Simulation summary

| Formula | Space group | Method | Remark | Result |
|---|---|---|---|---|
| NaSbTe2 | R3m | DFT (r2SCAN) | - | unit cell volume (hexagonal axes) 387.8 Å³; number of formula units Z 3; volume per atom 32.31 Å³ |
| B2AlN3 | I-4m2 | PET-MAD-S 1.6 (machine-learned potential) | - | unit cell volume (12 atoms) 87.20 Å³ |
| wurtzite zinc(II) selenide | No. 186 | DFT (LDA) | - | unit cell volume (Z = 2) 85.79 Å³ |
| NaLi2Nb3O6 | Cm | DFT (r2SCAN) | - | unit cell volume (24 atoms) 243.9 Å³ |
| RePtSb | F-43m | AM05 | - | unit cell volume 231.4 Å³; number of atoms in the cell 12 |
| BaSr2Zr3O9 | P4/mmm | MACE-MPA-0 (machine-learned potential) | - | unit cell volume 224.9 Å³; number of atoms in the cell 15; volume per atom 14.99 Å³ |
| InGa₂N₃ | No. 9 | r2SCAN+rVV10 | - | unit cell volume (24 atoms) 301.2 Å³ |
| Sr₂NiO₃Cl | No. 129 | r2SCAN+U | - | unit cell volume 215.6 Å³; number of atoms in the cell 14 |
| K₂Li₄PSb | No. 25 | PET-MAD-S 1.6 (machine-learned potential) | - | unit cell volume (8 atoms) 193.7 Å³ |
| Ni₇Cu₂Be₃Si₂ | No. 166 | DFT (r2SCAN) | - | unit cell volume (hexagonal axes) 418.7 Å³; number of atoms in the cell 42 |
| Mn3Co2Ge5 | P3m1 | DFT (r2SCAN) | - | unit cell volume 650.4 Å³; number of formula units Z 4; volume per atom 16.26 Å³ |
| KRbLi₂Te₂ | No. 99 | PET-OMAD-S (machine-learned potential) | - | unit cell volume 181.7 Å³; number of formula units Z 1 |
| FeTiSiO₅ | No. 9 | DFT (PBEsol) | - | unit cell volume 362.2 Å³; number of atoms in the cell 32 |
| Pb₂Sb₂O₅ | No. 164 | rev-vdW-DF2 | - | unit cell volume 149.7 Å³; number of atoms in the cell 9 |
| HgZnS₂ | No. 31 | DFT (r2SCAN) | - | unit cell volume 179.9 Å³; number of formula units Z 2 |
| Ni₄VSi₃ | No. 35 | DFT (r2SCAN) | - | unit cell volume (Z = 2) 180.4 Å³ |
| Magnéli phase tetravanadium heptoxide | - | revTPSS | - | unit cell volume (22 atoms) 221.1 Å³; volume per atom 10.05 Å³ |
| Y2CuSn | P4/mmm | DFT (PBEsol) | - | unit cell volume (Z = 1) 92.62 Å³ |
| HfW₂N₃ | No. 10 | DFT (PBE) | doubtful: it relaxed to a cell whose proportions differ from the given one's by over 8% | unit cell volume 128.8 Å³; number of atoms in the cell 12 |
| PtSnS | Pca21 | SCAN | - | unit cell volume 228.6 Å³; number of atoms in the cell 12 |
| LiBeP | No. 216 | hybrid DFT (HSE06) | - | unit cell volume 152.8 Å³; number of formula units Z 4 |
| Cr(OH)Cl₂·H₂O | No. 8 | r2SCAN+U+rVV10 | - | unit cell volume (16 atoms) 206.4 Å³; volume per atom 12.90 Å³ |
| RhCu₃Al₈ | No. 5 | DFT (LDA) | - | unit cell volume 344.6 Å³; number of atoms in the cell 24; volume per atom 14.36 Å³ |
| Ti₁₅FeC₁₆ | No. 229 | DFT (r2SCAN) | - | unit cell volume 641.9 Å³; number of formula units Z 2 |
| CaAl2Si2-type BaMg₂As₂ | - | DFT (PBE) | - | unit cell volume (Z = 1) 137.7 Å³; volume per atom 27.54 Å³ |
| Zr₂Co₂Zn | No. 12 | PET-OMat-S (machine-learned potential) | - | unit cell volume (10 atoms) 158.8 Å³ |
| MgCdMn₂O₄ | No. 6 | DFT (PBE) | - | unit cell volume 113.2 Å³; number of formula units Z 1 |
| Heusler Ni2NbGa | Fm-3m | optB86b-vdW | - | unit cell volume (Z = 4) 210.6 Å³; volume per atom 13.16 Å³ |
| AgNbMoAl | No. 99 | DFT (r2SCAN) | - | unit cell volume (4 atoms) 67.72 Å³; volume per atom 16.93 Å³ |
| stannous bromide | No. 62 | optB86b-vdW | - | unit cell volume (Z = 4) 363.6 Å³ |
| Ag₂InAu | No. 123 | DFT (r2SCAN) | - | unit cell volume (Z = 1) 73.61 Å³ |
| Cu₃Ge₂ | No. 62 | DFT (r2SCAN) | - | unit cell volume (Z = 4) 280.2 Å³; volume per atom 14.01 Å³ |